Cu6MnWSe8 [#115] was studied in r2SCAN+SOC, where its magneto-crystalline anisotropy energy density K_MCA equals -0.10 MJ/m³, its E_MAE equals -0.22 meV per magnetic atom and its spin magnetization μ₀M equals 0.10 T.